Ba-Cu-Zn compound BaCuZn4 [C2/m, no. 12] | r2SCAN | 450 nm reflectance: 65 % | 550 nm reflectance: 67 % | 633 nm reflectance: 62 % | 650 nm reflectance: 62 %
ludwigite-type Ni2FeO2(BO3) | r²SCAN+U | bulk-to-shear modulus ratio: 2.30 | longitudinal sound velocity: 7.65 km/s | vt: 4.01 km/s | vm: 4.49 km/s | Debye temperature: 632 K | minimum phonon thermal conductivity: 2.0 W/(m·K)
magnesium oxide (MgO), F(O)–Al(Mg) complex | HSE06 | Eb (EF at the VBM, energy released on pairing): -0.58 eV | Eb (EF at midgap, energy released on pairing): -0.58 eV | Eb (EF at the CBM, energy released on pairing): 0.67 eV | Eb (neutral defects, energy released on pairing): 0.67 eV
TiSb deposited on O-terminated diamond(111) | r²SCAN with HSE06 band edges (remark: this method failed its lab check) | n-type Schottky barrier height: 3.17 eV | p-type Schottky barrier height: 2.13 eV
SrAlGe [P63/mmc] | r2SCAN | Sr 4d partial density of states at the Fermi level per eV per Sr atom: 0.65 | Al 3p partial density of states at the Fermi level per eV per Al atom: 0.32 | Ge 4s partial density of states at the Fermi level per eV per Ge atom: 0.021 | Ge 4p partial density of states at the Fermi level per eV per Ge atom: 0.20
lanthanum vanadium oxide (LaVO4) [P2_1/c, no. 14], spin-paired calculation | r²SCANh | calculated lowest direct bandgap: 5.00 eV | density: 5.07 g/cm³
K2Ba2Fe3Ru5As4P4 [Cmm2, no. 35], double counting: fixed, bands: r2scan, kelvin: 600 | r²SCAN+DMFT at 600 K with a fixed double counting, paramagnetic | PM-state E_gap (DMFT): 0.0 eV | DMFT mass enhancement 1/Z: 1.42 | DMFT electronic specific heat coefficient per formula unit: 35.6 mJ/(mol K²) | largest long-time local moment (z component, paramagnetic DMFT): 0.55 Bohr magnetons | maximum DMFT instantaneous local moment √⟨m_z²⟩: 1.85 Bohr magnetons
La-Sc-Pt-Ga compound La2ScPt4Ga3 [P-4m2, no. 115] | r2SCAN | 450 nm reflectance: 44 % | 550 nm reflectance: 47 % | 633 nm reflectance: 49 % | 650 nm reflectance: 50 %
Fe-Co compound FeCo2 [P-3m1, no. 164] | r2SCAN | CIELAB lightness L*: 77 | a* (CIELAB colour): 3 | CIE 1976 b* coordinate: 2 | chroma in the CIE L*a*b* colour space: 4
barium yttrium fluoride (Ba2YF7) [P2_1/c, no. 14] | r2SCAN | phonon cutoff frequency: 454 1/cm | highest LO phonon frequency at Γ: 454 1/cm | ⟨ωph⟩: 215 1/cm | first-moment Debye temperature: 412 K | largest phonon band gap: 0 1/cm | ZPE: 39.9 meV atom⁻¹
Mn-Cu-Au compound MnCu2Au6 [C2/m, no. 12] | r2SCAN | Drude plasma frequency: 5.63 eV | Fermi-surface rms average of vF: 8.28 ×10⁵ m/s | λ × ρ0: 13.6 ×10⁻¹⁶ Ω m² | minimum unscreened plasma frequency: 4.53 eV | plasma frequency along the direction where it is highest: 6.19 eV | best-axis ρλ: 11.5 ×10⁻¹⁶ Ω m²
vanadium thallium fluoride (VTlF3) [Pm-3m, no. 221] | HSE06 | formation energy: -2.7 eV/atom
Pd5ZnSe [P4/mmm] | r²SCAN+SOC (remark: The undoped crystal's own electrons and holes change the coefficient by 10 μV/K or more up to 10²¹ per cm³ at 300 K, up to 10²¹ at 600 K and up to 10²¹ at 900 K, and the second set's often at heavier doping and lower temperature too. Those values hang on the overlap, and on giving electrons and holes the same relaxation time. r2SCAN can close a real gap. HSE06 gives these bands no gap) | Seebeck coefficient at zero doping and T = 300 K: 14 μV K⁻¹ | Seebeck coefficient at zero doping and T = 600 K: 27 μV K⁻¹ | Seebeck coefficient at zero doping and T = 900 K: 36 μV K⁻¹
thallium bismuth scandium oxide (TlBi2ScO6) [R3, no. 146] | r2SCAN | principal EFG component Vzz at the Tl site: 20.7 ×10²¹ V/m² | EFG asymmetry parameter η at the Tl site: 0.00 | principal EFG component Vzz at the Sc site: 2.62 ×10²¹ V/m² | EFG asymmetry parameter η at the Sc site: 0.00 | size of the Sc NMR quadrupolar coupling CQ: 13.9 MHz | highest nuclear quadrupole resonance frequency of scandium: 2.99 MHz
MgZn(SO4)2 [P2_1/c, no. 14] | r²SCAN shifted to the HSE06 gap | n∞: 1.63 | optical permittivity ε_opt: 2.66 | n(589 nm): 1.64 | static electronic birefringence: 0.017 | birefringence at 589 nm: 0.018 | Abbe number Vd: 82
Ba-Ir compound Ba2Ir3 [Cmce, no. 64] | r2SCAN | unscreened free-electron (Drude) plasma energy: 3.64 eV | minimum unscreened plasma energy over polarizations: 0.57 eV | ħω of the lowest plasmon: 10.61 eV | αs (opaque sample): 45 % | hyperbolic window width: 0.11 eV
Ca-La-In compound CaLa12In3 [P4/mmm, no. 123] | r2SCAN | elastic stiffness C11: 43.1 GPa | elastic stiffness C12: 19.8 GPa | elastic stiffness C13: 23.4 GPa | elastic stiffness C33: 47.6 GPa | elastic stiffness C44: 21.2 GPa | elastic stiffness C66: 23.1 GPa
Pd-Cu-Al compound Pd4CuAl3 [P4/mmm, no. 123] | r2SCAN | Pd 4d partial density of states at the Fermi level per eV per Pd atom: 0.22 | Cu 3d partial density of states at the Fermi level per eV per Cu atom: 0.10 | Al 3p partial density of states at the Fermi level per eV per Al atom: 0.32
DyCu4Ag [F-43m] | r2SCAN | absorption cross section per particle volume (C_abs/V) for a small sphere immersed in water, 400 to 700 nm: 20 μm²/μm³ | absorption cross section per particle volume (C_abs/V) for a small sphere immersed in water, 700 to 1350 nm: 7.4 μm²/μm³
spinel Y2MgS4, for T = 300 K | r2SCAN | median mean free path of heat-carrying phonons: 100 nm | median group velocity of heat-carrying phonons: 2.7 km/s | κ-weighted median phonon relaxation time: 41 ps
Ta-Nb-In compound TaNbIn [I4mm, no. 107] | r2SCAN | 450 nm reflectance: 49 % | 550 nm reflectance: 48 % | 633 nm reflectance: 49 % | 650 nm reflectance: 50 %
LaMgZn2 [P63/mmc] | r2SCAN | size of the Mg NMR quadrupolar coupling CQ: 6.54 MHz | highest nuclear quadrupole resonance frequency of magnesium: 1.96 MHz | principal EFG component Vzz at the Zn site: 0.01 ×10²¹ V/m²
C16H12Br2CuN8 [P-1] | r²SCAN+rVV10 | Cu local moment: 0.56 Bohr magnetons | Br local moment: 0.10 Bohr magnetons
Zr-Ti-Nb compound Zr2TiNb [P4/mmm, no. 123] | r2SCAN | formation energy: 0.1 eV/atom
Zr-Ir-Ga compound Zr2Ir3Ga9 [Cmcm, no. 63], Ir-193 Mossbauer data | r2SCAN | mean IS (vs. metallic Ir): -0.41 mm/s
gallium palladium manganese nitride (GaPdMn2N) [P4/mmm, no. 123] | MS-PBEl (remark: not the ground state; doubtful: it relaxed to a cell whose proportions differ from the given one's by over 8%) | net magnetization: 1.4 μ_B/atom
Ba6Y2PtRu3O18 [P3m1] | r2SCAN | in-plane (ab) electron effective mass: 2.4 mₑ
zinc platinum fluoride (ZnPtF5) [C2/c, no. 15] | r2SCAN | ΔE to next VB (same spin): 0.64 eV
lead selenide (Pb2Se5) [P1, no. 1], (100)-oriented surface, Se termination above Pb, from the bulk band edges | r²SCAN+rVV10 | surface ionization energy: 4.5 eV
Li2O [Pnma], +0.8% uniaxial strain along [100] | HSE06+BSE | lowest direct exciton binding energy: 0.927 eV | lowest bright exciton energy: 6.615 eV | n_BSE(589 nm): 1.796; vs experiment: unstrained Li2O (cubic, Fm-3m): refractive index = 1.644 (at 589 nm, 298 K)
ZnNiSi2O6 [C2/c, no. 15] | r²SCAN+U | Si–O nearest-neighbor distance: 1.61 Å | Zn–O nearest-neighbor distance: 1.93 Å | Ni–O nearest-neighbor distance: 2.03 Å
SiO2 [I-42d, no. 122] | r2SCAN | cv at 298 K: 0.732 J g⁻¹ K⁻¹